compound	space group	method	result
La2NiHgO6	R-3	r2SCAN	unit cell volume (hexagonal axes, 30 atoms) 392.5 Å³
Y₈Si₃Ge₅O₂₈	P1	HSE06	unit cell volume (44 atoms) 559.7 Å³
hafnium titanium nitride Hf₃TiN	C2/m	r2SCAN	unit cell volume 352.4 Å³; number of formula units Z 4
Pt4AuCu	P4/mmm	PET-MAD-S 1.6 (machine-learned potential)	unit cell volume (6 atoms) 90.61 Å³
TlBiS2	R-3m	SevenNet-0 (machine-learned potential)	unit cell volume (hexagonal axes) 335.7 Å³; number of atoms in the cell 12
Cd₂SnGeP₃As	P1	r2SCAN	unit cell volume 197.2 Å³; number of formula units Z 1; volume per atom 24.65 Å³
In3Ga2N5	I-4m2	GFN1-xTB (tight binding)	unit cell volume 305.9 Å³; number of atoms in the cell 20
bismuth gallium oxide BiGaO₃	Cm	HSE06	unit cell volume 131.8 Å³; number of formula units Z 2; volume per atom 13.18 Å³
Ba₂Y₂LiAg₃ intermetallic	I4mm	r2SCAN	unit cell volume (Z = 2) 463.4 Å³
yttrium scandium nitride YSc₄N₅	I4/m	PBE	unit cell volume 244.1 Å³; number of atoms in the cell 20
PbSb₂Te₄	R3̄m	r2SCAN+rVV10	unit cell volume (hexagonal axes) 697.2 Å³; number of atoms in the cell 21
silver tantalate (AgTaO₃)	R3̄c	SevenNet-l3i5+D3(BJ) (machine-learned potential)	unit cell volume (hexagonal axes) 367.8 Å³; number of formula units Z 6
W₃TiCN₃	P4mm	PET-OMAD-S (machine-learned potential)	unit cell volume (8 atoms) 81.83 Å³
gold scandium sulfide AuScS₂	R3̄m	PBEsol	unit cell volume (hexagonal axes) 264.2 Å³; number of formula units Z 3
Ba2PbBr3I3	P-6	PBEsol	unit cell volume 306.2 Å³; number of atoms in the cell 9
K₂ThSi₃O₉	P6₃/m	r2SCAN	unit cell volume (30 atoms) 471.0 Å³
HfAgGa₂ intermetallic	P4/mmm	r2SCAN	unit cell volume (4 atoms) 68.60 Å³
strontium zinc aluminum silicide Sr₂Zn₃AlSi₄	P4̄m2	r2SCAN	unit cell volume 194.2 Å³; number of atoms in the cell 10
hafnium manganese silicide Hf₂Mn₃Si	P6₃/mmc	r2SCAN	unit cell volume 180.6 Å³; number of atoms in the cell 12
dicesium sodium yttrium hexachloride (Cs₂NaYCl₆)	Fm3̄m	PET-OMAD-S+D3(BJ) (machine-learned potential)	unit cell volume (40 atoms) 1151 Å³; volume per atom 28.77 Å³
sodium rhodium sulfide NaRhS₂	R3̄m	PBE	unit cell volume (hexagonal axes) 216.4 Å³; number of formula units Z 3
LiBeZrAu intermetallic	F4̄3m	r2SCAN	unit cell volume (16 atoms) 244.4 Å³
CoMnO3	R-3	SevenNet-l3i5 (machine-learned potential)	unit cell volume (hexagonal axes) 303.0 Å³; number of atoms in the cell 30; volume per atom 10.10 Å³
Fe₂SiO₃Se	I4/mmm	r2SCAN+rVV10	unit cell volume 883.7 Å³; number of atoms in the cell 56; volume per atom 15.78 Å³